Computed values

According to r2SCAN, SrCoHf₂N₄ (space group Cmcm, No. 63) has a nearest neighbours (Co–N) of 1.92 Å, a nearest neighbours (Hf–N) of 2.12 Å and a nearest neighbours (Sr–N) of 2.55 Å.
According to r²SCAN+rVV10, monoclinic Rb<sub>2</sub>SrThSe<sub>4</sub> (space group P2/m, No. 10) has a nearest neighbours (Th–Se) of 2.89 Å, a nearest neighbours (Sr–Se) of 3.09 Å and a nearest neighbours (Rb–Se) of 3.37 Å.
According to r2SCAN, hexagonal ScCo<sub>6</sub>Si<sub>6</sub> (space group P6/mmm, No. 191) has a nearest neighbours (Si–Si) of 2.32 Å, a nearest neighbours (Co–Si) of 2.33 Å and a nearest neighbours (Sc–Si) of 2.58 Å.
According to r²SCAN+rVV10, rhombohedral yttrium bromide (space group R-3, No. 148) has a nearest neighbours (Y–Br) of 2.79 Å.
At the r²SCAN+rVV10 level, BaGa2GeS6 (space group C2/c) shows a nearest neighbours (Ge–S) of 2.22 Å, a nearest neighbours (Ga–S) of 2.24 Å and a nearest neighbours (Ba–S) of 3.18 Å.
At the r2SCAN level, Hf3AuIn2 (space group P4/mmm) shows a nearest neighbours (Hf–Au) of 2.95 Å, a nearest neighbours (Hf–Hf) of 3.10 Å and a nearest neighbours (In–In) of 3.10 Å.
At the r2SCAN level, BaDyIO6 (space group P312) shows a nearest neighbours (I–O) of 1.89 Å, a nearest neighbours (Dy–O) of 2.26 Å and a nearest neighbours (Ba–O) of 2.72 Å.
According to r2SCAN, hexagonal LaCu<sub>2</sub>Al (space group P6<sub>3</sub>/mmc, No. 194) has a nearest neighbours (Cu–Al) of 2.50 Å and a nearest neighbours (La–Cu) of 2.98 Å.
At the r²SCAN+rVV10 level, rhombohedral Y<sub>3</sub>In<sub>3</sub>ZrTe<sub>8</sub> (space group R-3m, No. 166) shows a nearest neighbours (Zr–Te) of 2.96 Å, a nearest neighbours (Y–Te) of 3.06 Å and a nearest neighbours (In–Te) of 3.30 Å.
At the r2SCAN level, monoclinic Hf<sub>2</sub>Bi (space group C2/m, No. 12) shows a nearest neighbours (Hf–Bi) of 3.02 Å and a nearest neighbours (Hf–Hf) of 3.04 Å.
According to r2SCAN, cubic TiTa<sub>2</sub>W (space group Fm-3m, No. 225) has a nearest neighbours (Ta–W) of 2.81 Å and a nearest neighbours (Ti–Ta) of 2.81 Å.
According to r²SCAN+rVV10, tetragonal Ca<sub>2</sub>SnBi (space group P4/mmm, No. 123) has a nearest neighbours (Ca–Bi) of 3.38 Å and a nearest neighbours (Ca–Sn) of 3.38 Å.
At the r²SCAN+rVV10 level, C12H16Br2CuN4O4 (space group P21/c) shows a nearest neighbours (H–Br) of 2.33 Å.
At the r2SCAN level, V5Mo4Al (space group P4/mmm) shows a nearest neighbours (V–Mo) of 2.59 Å and a nearest neighbours (V–Al) of 2.68 Å.
According to r2SCAN, Mn3C2 (space group R-3c) has a nearest neighbours (Mn–C) of 1.95 Å.
According to r2SCAN, tetragonal NdCoGe (space group P4/nmm, No. 129) has a nearest neighbours (Co–Ge) of 2.48 Å and a nearest neighbours (Nd–Co) of 2.94 Å.
At the r2SCAN level, cubic HfCuZn<sub>2</sub> (space group F-43m, No. 216) shows a nearest neighbours (Cu–Zn) of 2.69 Å, a nearest neighbours (Hf–Cu) of 2.69 Å and a nearest neighbours (Hf–Zn) of 2.69 Å.
At the r2SCAN level, BaCe2NpN5 (space group Immm) shows a nearest neighbours (Np–N) of 2.07 Å, a nearest neighbours (Ce–N) of 2.29 Å and a nearest neighbours (Ba–N) of 3.08 Å.
According to r2SCAN, SrPt4B4 (space group I4/m) has a nearest neighbours (Pt–B) of 2.08 Å and a nearest neighbours (Sr–B) of 3.24 Å.
At the r2SCAN level, tetragonal LaAgGa<sub>3</sub> (space group I-4m2, No. 119) shows a nearest neighbours (Ga–Ga) of 2.48 Å, a nearest neighbours (Ag–Ga) of 2.62 Å and a nearest neighbours (La–Ga) of 3.31 Å.
At the r²SCAN+rVV10 level, trigonal Ba<sub>3</sub>(SH)<sub>4</sub>S (space group P-3m1, No. 164) shows a nearest neighbours (H–S) of 1.34 Å and a nearest neighbours (Ba–S) of 3.14 Å.
At the r2SCAN level, orthorhombic Sr<sub>5</sub>Ca<sub>2</sub>Sn<sub>3</sub>N<sub>2</sub> (space group Cmmm, No. 65) shows a nearest neighbours (Sr–N) of 2.42 Å, a nearest neighbours (Ca–N) of 2.45 Å, a nearest neighbours (Sn–Sn) of 3.14 Å and a nearest neighbours (Sr–Sn) of 3.48 Å.
At the r²SCAN+U level, monoclinic BaDyFe<sub>4</sub>O<sub>7</sub> (space group P2<sub>1</sub>, No. 4) shows a nearest neighbours (Fe–O) of 1.88 Å, a nearest neighbours (Dy–O) of 2.24 Å and a nearest neighbours (Ba–O) of 2.71 Å.
At the r²SCAN+rVV10 level, SrCaRhSi (space group R3m) shows a nearest neighbours (Rh–Si) of 2.38 Å, a nearest neighbours (Ca–Si) of 3.07 Å and a nearest neighbours (Sr–Rh) of 3.22 Å.
According to r2SCAN, orthorhombic LuZn<sub>3</sub> (space group Pnma, No. 62) has a nearest neighbours (Zn–Zn) of 2.53 Å and a nearest neighbours (Lu–Zn) of 2.91 Å.
At the r²SCAN+rVV10 level, TiSbSe4 (space group C2/m) shows a nearest neighbours (Ti–Se) of 2.57 Å and a nearest neighbours (Sb–Se) of 2.72 Å.
According to r2SCAN, ScHfPd3 (space group C2/m) has a nearest neighbours (Hf–Pd) of 2.67 Å and a nearest neighbours (Sc–Pd) of 2.70 Å.
According to r²SCAN+rVV10, Y₈AuTe₄Se₃ (space group R-3m, No. 166) has a nearest neighbours (Y–Au) of 2.82 Å, a nearest neighbours (Y–Se) of 2.89 Å and a nearest neighbours (Y–Te) of 3.08 Å.
At the r²SCAN+U level, trigonal Mn<sub>2</sub>AsO<sub>6</sub> (space group P321, No. 150) shows a nearest neighbours (As–O) of 1.81 Å and a nearest neighbours (Mn–O) of 1.87 Å.
According to r²SCAN+rVV10, (C4H6O4)(CH4N2S)2 (space group P-1) has a nearest neighbours (H–N) of 1.01 Å, a nearest neighbours (C–H) of 1.09 Å, a nearest neighbours (C–O) of 1.21 Å, a nearest neighbours (C–N) of 1.33 Å and a nearest neighbours (C–S) of 1.71 Å.
According to r²SCAN+U, orthorhombic CaMn<sub>3</sub>O<sub>6</sub> (space group Cmc2<sub>1</sub>, No. 36) has a nearest neighbours (Mn–O) of 1.87 Å and a nearest neighbours (Ca–O) of 2.32 Å.
According to r2SCAN, tetragonal ZrPd<sub>6</sub>Ag (space group P4/mmm, No. 123) has a nearest neighbours (Pd–Pd) of 2.80 Å, a nearest neighbours (Zr–Pd) of 2.80 Å and a nearest neighbours (Pd–Ag) of 2.81 Å.